DFT results

At the SevenNet-0 (machine-learned potential) level, TiZn2 [P-62m] shows a unit cell volume (9 atoms) of 134.8 Å³.
At the r2SCAN level, RhIr4Al5 [P4/mmm] shows a unit cell volume of 133.6 Å³ and a number of formula units Z of 1.
According to PBEsol, Ni5Al3 [Pbam] has a unit cell volume (16 atoms) of 180.9 Å³ and a volume per atom of 11.31 Å³.
At the r2SCAN level, diindium monoxide (In2O) [Pn-3m] shows a unit cell volume of 127.5 Å³, a number of atoms in the cell of 6 and a volume per atom of 21.25 Å³.
At the r²SCAN-L level, Nb2CrCu [Fm-3m] shows a unit cell volume (16 atoms) of 240.4 Å³.
At the PBE0 level, Na2CdSiSe4 [I-42m] shows a unit cell volume of 449.1 Å³ and a number of atoms in the cell of 16.
At the MS2 level, barium aluminum oxide (BaAl2O4) [P6_322] shows a unit cell volume (Z = 2) of 207.8 Å³.
According to PET-MAD-S 1.6 (machine-learned potential), AuGaSe2 [I-42d] has a unit cell volume (Z = 4) of 389.3 Å³.
According to optB86b-vdW, Si2Sb2Te3Se3 [P1] has a unit cell volume of 293.0 Å³ and a number of formula units Z of 1.
At the rVV10 level, Mo4Se6TeS [P1] shows a unit cell volume of 268.0 Å³ and a number of atoms in the cell of 12.
At the r2SCAN level, Li2InAlSe4 [I-4] shows a unit cell volume of 395.6 Å³ and a number of formula units Z of 2.
At the PBE+U level, CaFeV3O8 [Cmc2_1] shows a unit cell volume of 610.0 Å³ and a number of formula units Z of 4.
At the PBEsol level, MgAg2SnS4 [I222] shows a unit cell volume of 353.8 Å³ and a number of formula units Z of 2.
According to r2SCAN, Ta4Fe4Si7 [I4/mmm] has a unit cell volume of 783.6 Å³ and a number of formula units Z of 4.
At the PBE level, Ga8Al2As3PSb6 [P1] shows a unit cell volume of 539.2 Å³ and a number of formula units Z of 1.
According to MACE-MPA-0 (machine-learned potential), Sc6Ga2N [Fm-3m] has a unit cell volume of 685.5 Å³ and a number of formula units Z of 4.